{"formula": "cubic HfO₂", "xc": "GGA-PBE", "volume of the unit cell [Å³]": 131.2, "number of atoms in the cell": 12}
{"formula": "Ag₂Li₄BiSb", "sg": "P4/nmm, tetragonal", "xc": "DFT-LDA", "unit cell volume [Å³]": 269.9, "number of formula units Z": 2}